Simulation summary

## NiVP₂O₈ [P2₁/m], for T = 300 K
r2SCAN+U results
frequency below which heat is carried (50%): 73 cm-1
frequency below which heat is carried (90%): 154 cm-1

## InIr₂Si [P2/m]
DFT (r2SCAN) results
volume: 15.2 Å³ per atom

## PdCoAs₄ [P2/m]
DFT (r2SCAN) results
resistivity times mean free path along worst axis: 50.9 ×10⁻¹⁶ Ω m²

## magnesium acetylide (MgC₂) [P4₂/mnm], under biaxial strain of +0.5% in the (001) plane
HSE06+BSE results
binding energy of the lowest direct exciton: 0.452 eV
refractive index at 589 nm with excitons: 2.102

## strontium yttrium oxide (SrY₂O₄) [Fd3̄m], Cl substituting for O
r2SCAN with HSE06 band edges results
remark: further charges may be stable
unpaired electrons (charge +1): 0.00
unpaired electrons (charge 0): 1

## langasite-type SnGa₅La₃O₁₄
DFT (r2SCAN) results
distance to the next valence band: 0.00 eV

## Sn₄Pd [Ccce], 119Sn Mössbauer effect
DFT (r2SCAN) results
isomer shift against CaSnO3 or SnO2 (Sn): 2.49 mm/s
quadrupole splitting (Sn): 0.35 mm/s
field gradient Vzz (Sn): -4.09 ×10²¹ V/m²
field gradient's asymmetry (Sn): 0.39

## BiAg₂GeO₅ [P4/nmm]
r2SCAN+rVV10 results
energy of formation: -0.89 eV per atom

## TeSO₄ [C2/c]
r2SCAN+rVV10 results
mean electron mass: 2.10 electron masses

## TaNb3B4 [Pm-3m], +1.6% uniaxial strain along [110], other dimensions held
DFT-LDA results
density of states within about 0.2 eV of the Fermi level: 0.223 states/eV per atom

## KRb₃Cs₂H₆ [C2/m]
r2SCAN+rVV10 results
distance to the next valence band: 0.07 eV

## ZnNa₂KF₆ [P2₁/c]
hybrid DFT (HSE06) results
sizes of the largest moments within atomic spheres (Zn): 0.33 μB
sizes of the largest moments within atomic spheres (F): 0.18 μB